Calculated properties

At the r²SCAN level, CdMo6S8 [R-3] shows an absorption cross section per unit volume of a small sphere in water from 400 to 700 nm of 9.6 μm²/μm³ and an absorption cross section per unit volume of a small sphere in water from 700 to 1350 nm of 2.5 μm²/μm³.